Calculated properties

compound, space group, system, theory, remark, result
Cs3CuCl4, Pmn21, -, r²SCAN+rVV10, -, occupation n_5p per Cs atom 6.0; Cs 5p-band center vs. VBM (occupied states) -8.15 eV; occupation n_3d per Cu atom 9.8; Cu 3d-band center vs. VBM (occupied states) -0.68 eV; occupation n_3p per Cl atom 5.8; Cl 3p-band center vs. VBM (occupied states) -2.92 eV
RhCu14Zn, Amm2, -, r2SCAN meta-GGA, -, cell volume per atom 11.7 A^3/atom
Co2Te3, R-3c, -, r²SCAN + SOC, -, Co orbital magnetic moment (spin quantization axis along c) 0.056 μB; orbital moment per Co atom (M ∥ a) 0.069 μB
Ca3Mg2, Fdd2, -, r2SCAN meta-GGA, -, cell volume per atom 34.2 A^3/atom
TaOs3, Pm-3m, -, DFT (PBEsol), -, cell volume per atom 14.7 A^3/atom
Rb3KCdCl6, R-3c, -, HSE06 hybrid DFT, -, calculated band gap 5.54 eV
Ca2BN2F, Pnma, at 600 K, r2SCAN meta-GGA, -, cutoff frequency for 50% of the phonon heat transport 84 cm-1; cutoff frequency for 90% of the phonon heat transport 199 cm-1
LaAu5Ga2, Immm, -, r2SCAN meta-GGA, -, density of electronic states at ε_F 0.35 per eV per atom
Cs2Se3, Cmc21, electrons, HSE06 + SOC, -, thermopower at 300 K for a doping level of 1e+18 cm⁻³ -459 uV/K; thermopower at 300 K for a doping level of 1e+19 cm⁻³ -264 uV/K; thermopower at 300 K for a doping level of 1e+20 cm⁻³ -100 uV/K; thermopower at 300 K for a doping level of 1e+21 cm⁻³ -18 uV/K
CuS2(110) (Pa-3)/YScO3(001) (Pnma), -, -, r²SCAN+rVV10, this method failed a lab check: work of separation, W_sep 1.36 J m⁻²
Ba2YSnO6, Fm-3m, -, r2SCAN meta-GGA, -, magnetic ordering (Curie) temperature 123 K; mean-field critical temperature 163 K; Curie–Weiss θ 163 K; spin wave (SW) bandwidth W_SW 738 meV
Zr2AlSi2, C2/c, "(010) face, thickness t = 10.4 Å", PET-OMAD-S (machine-learned potential), -, surface energy γ 1.73 J m⁻²
C12H10Cl2CsN2O4, P-1, -, r²SCAN+rVV10, -, mean atoms-in-molecules (AIM) basin volume for Cs 35.2 Å^3; mean atoms-in-molecules (AIM) basin volume for C 8.2 Å^3; mean atoms-in-molecules (AIM) basin volume for O 17.3 Å^3; mean atoms-in-molecules (AIM) basin volume for N 21.9 Å^3; mean atoms-in-molecules (AIM) basin volume for H 6.2 Å^3; mean atoms-in-molecules (AIM) basin volume for Cl 27.5 Å^3
FeAl2Br8, C2/m, -, r²SCAN+U+rVV10, -, occupation n_3d per Fe atom 6.2; Fe 3d-band center vs. VBM (occupied states) -3.45 eV; occupation n_3p per Al atom 1.6; occupation n_4p per Br atom 5.4; Br 4p-band center vs. VBM (occupied states) -1.65 eV
RbLi2SbBr6, R-3, -, DFT-LDA, -, calculated maximum gap around the Fermi energy 2.820 eV; calculated energy separation between the highest filled and lowest empty states 2.820 eV
InGaAlN3, Cc, "Si(N) (next to 1 Al, 2 Ga and 1 In), doped with 4.17% silicon", r2SCAN meta-GGA, -, net spin magnetization integrated over the cell 1 μB; maximum atom-resolved spin moment 0.249 μB
SrCu2Si, Cmcm, -, r2SCAN meta-GGA, -, Fermi-level DOS projected onto Sr 4d orbitals (per eV per Sr atom) 0.50; Fermi-level DOS projected onto Cu 3d orbitals (per eV per Cu atom) 0.13; Fermi-level DOS projected onto Si 3p orbitals (per eV per Si atom) 0.66
a-SiO2-GeO2-Al2O3 (molar ratio 82.1:12.6:5.3), -, -, r²SCAN+rVV10, a learned potential made the glass, "minimum thermal conductivity at 300 K (Cahill-Pohl model) 0.98 W/(m·K); κ_min (Cahill-Pohl, high-T limit) 1.1 W/(m·K); longitudinal acoustic velocity 5.48 km s⁻¹; v_T 3.35 km s⁻¹"
Ba3Sr3P3ICl2, Cm, "-3.6% biaxial strain in the (001) plane, other dimensions held", HSE06 hybrid DFT, -, mean nearest-neighbour (NN) spacing 3.041 Å; minimum first-shell distance around Cl 3.232 Å; longest Cl bond length in the first coordination shell 3.445 Å
CaRu2SiGe, I4mm, -, HSE06 hybrid DFT, -, calculated band gap 0.00 eV
MgZn2O3, I-4m2, -, DFT-LDA, -, cell volume per atom 11.6 A^3/atom
LiBa2As2, C2/m, -, r²SCAN+rVV10, -, effective mass m_n* for electrons 7° away from [10−1] 0.38 mₑ; electron effective mass along the b axis 0.58 mₑ; effective mass m_n* for electrons 5° away from [101] 0.97 mₑ
Fe6CoGe, R-3m, -, r2SCAN meta-GGA, -, total magnetic moment per atom 2.15 μ_B/atom
Re4Al11, P-1, -, r2SCAN meta-GGA, -, "occupation n_5d per Re atom 6.5; rhenium 5d band centre (filled states only, Fermi level at zero) -2.52 eV; occupation n_3p per Al atom 2.1; aluminum 3p band centre (filled states only, Fermi level at zero) -4.19 eV"